Computed values

Within r²SCAN+U shifted to the HSE06 gap, MgV2O4 (space group Pbcm) is found to have a theoretical onset above band gap of 0.11 eV, an onset of direct absorption at 10 per μm of 2.88 eV, a direct absorption at 589 nm of 0.00 per μm and an efficiency of an ideal solar cell 0.5 μm thick by direct absorption of 6.9 %.

YTaPt6 (space group #123) was studied in DFT (r2SCAN), where its states at Fermi level with spin-orbit coupling equals 0.12 per eV per atom and its cohesive energy with spin-orbit coupling equals 6.20 eV/atom.

C19H14O3 (space group #2) was studied in r²SCAN+rVV10, where its mean Bader charge (C) equals 0.14 e, its mean Bader charge (H) equals 0.07 e and its mean Bader charge (O) equals -1.19 e.

Within DFT (r2SCAN), Cs3KRb2Au3Br3 (space group #8) (in the unit cell of Cs3KRb2Au3Cl3) is found to have a lowest optical phonon at the zone centre (negative if imaginary) of 27.90 cm⁻¹, a mean electronic relative permittivity of 3.157 and a long-wavelength refractive index (mean over directions) of 1.777.

Holes in Rh2O3(II)-type In2O3 was studied in r²SCAN + SOC (remark: The undoped crystal's own electrons and holes change the coefficient by 10 μV/K or more up to 10¹⁸ per cm³ at 900 K, and the second set's often at heavier doping and lower temperature too. Those values hang on the gap, and on giving electrons and holes the same relaxation time. r2SCAN usually makes a gap too narrow. HSE06 gives these bands a gap of 2.48 eV; The holes are so heavy that they may hop rather than move in bands, which the calculation assumes), where its highest power factor over relaxation time (300 K) equals 27 ×10¹⁰ W/(m K² s), its highest power factor over relaxation time (600 K) equals 29 ×10¹⁰ W/(m K² s) and its highest power factor over relaxation time (900 K) equals 29 ×10¹⁰ W/(m K² s).

Within DFT (r2SCAN), the In_Co defect in Co2AlSi2 (space group #164) (substituted fraction x = 1/12) is found to have a lattice constant a of 3.968 Å, a lattice constant c of 4.630 Å, a mean distance from the doped site to its 11 nearest neighbours of 2.681 Å and a change in volume per atom of 4.903 %.

SrMg2ZnF8 (space group Cmmm) was studied in hybrid DFT (HSE06), where its theoretical band gap equals 7.98 eV.

The V_O defect in calcite-type ScBO3 was studied in r²SCAN with HSE06 band edges, where its emission width at 300 K (hole capture at charge +1) equals 1.04 eV.

Holes in Cd2Zn2TeSe3 (space group #5) was studied in HSE06 + SOC, where its Seebeck coefficient at 900 K (doping 1e+18 per cm³) equals 650 μV/K, its Seebeck coefficient at 900 K (doping 1e+19 per cm³) equals 452 μV/K, its Seebeck coefficient at 900 K (doping 1e+20 per cm³) equals 262 μV/K and its Seebeck coefficient at 900 K (doping 1e+21 per cm³) equals 111 μV/K.

VRh3 (space group #221) (uniaxial [001] strain of +1.2%) was studied in HISS, where its lowest optical phonon at the zone centre (negative if imaginary) equals 124.9 cm⁻¹.

ScInZnSe3 (space group #63) (under biaxial strain of +2% in the (010) plane) was studied in r²SCANh, where its volume equals 25.5 Å³/atom.

AuGa2 (space group Fm-3m) was studied in r²SCANh, where its formation energy equals -0.23 eV/atom.

Zr12Ti3MnRu8O4 (space group #166) was studied in DFT (r2SCAN), where its largest atomic moment equals 3.38 μB, its magnetisation equals 0.00 T, its size of the spin polarisation at Fermi level equals 0.00 % and its lead of parallel spins over the best other order equals -9 meV per magnetic atom.

Within PBE0, Pd2ZrSn (space group #225) is found to have a formation energy of -0.93 eV/atom.

Holes in Pb2ZrTiO6 (space group #8) was studied in r²SCAN + SOC, where its Seebeck coefficient at 300 K (doping 1e+18 per cm³) equals 451 μV/K, its Seebeck coefficient at 300 K (doping 1e+19 per cm³) equals 256 μV/K, its Seebeck coefficient at 300 K (doping 1e+20 per cm³) equals 97 μV/K and its Seebeck coefficient at 300 K (doping 1e+21 per cm³) equals 61 μV/K.

Within DFT (r2SCAN), Cr4Mn2Al3C3 (space group #15) is found to have an electrons per atom (filled shells, Cr 3d) of 5.1, a band centre from the Fermi level (filled shells, Cr 3d) of -2.52 eV, an electrons per atom (filled shells, Mn 3d) of 5.7, a band centre from the Fermi level (filled shells, Mn 3d) of -2.82 eV, an electrons per atom (filled shells, Al 3p) of 2.3 and a band centre from the Fermi level (filled shells, Al 3p) of -3.85 eV.